Simulation summary

SevenNet-l3i5 (machine-learned potential) predicts that CaPdBi2O6 [R3, no. 146] has a conventional cell volume (hexagonal axes, Z = 3) of 441.3 Å³.
DFT (PBEsol) predicts that HfTaN [P4/nmm, no. 129] has a unit-cell volume (6 atoms) of 83.10 Å³.
PET-OMat-S (machine-learned potential) predicts that Pd2Si [Fm-3m, no. 225] has a unit cell volume of 187.8 Å³ and a number of formula units Z of 4.
r2SCAN meta-GGA gives beta-SrCN2 a unit cell volume (hexagonal axes, 12 atoms) of 206.3 Å³.
MACE-MPA-0 (machine-learned potential) predicts that RuNiSi4 [P4/mmm, no. 123] (remark: doubtful: it relaxed to a cell whose proportions differ from the given one's by over 8%) has a unit cell volume of 86.15 Å³ and a number of atoms in the cell of 6.
PET-OMat-S (machine-learned potential) predicts that GaB3SbP3 [R3m] has a unit-cell volume (hexagonal axes) of 370.0 Å³ and a number of atoms in the cell of 24.
PET-MAD-S 1.6 (machine-learned potential) gives Cd5S3SeTe [Imm2, no. 44] a unit cell volume of 556.4 Å³, a number of atoms in the cell of 20 and a volume per atom of 27.82 Å³.
r²SCAN+rVV10 gives UV2Se6 [C2/m] a unit cell volume (18 atoms) of 439.9 Å³.
r²SCAN+U predicts that CaMo2O4 [I41/amd] has a unit cell volume (28 atoms) of 357.0 Å³ and a volume per atom of 12.75 Å³.
r2SCAN meta-GGA predicts that PdAgO2 [P2/m, no. 10] has a unit cell volume (8 atoms) of 105.6 Å³ and a volume per atom of 13.20 Å³.
r²SCAN+U+rVV10 predicts that Rb3Fe2Cl9 [P-3m1, no. 164] has a volume of the conventional unit cell of 356.0 Å³, a number of atoms in the cell of 14 and a volume per atom of 25.43 Å³.
DFT (PBEsol) gives PbSn3Se4 [Cmmm] a cell volume of 428.9 Å³ and a number of atoms in the cell of 16.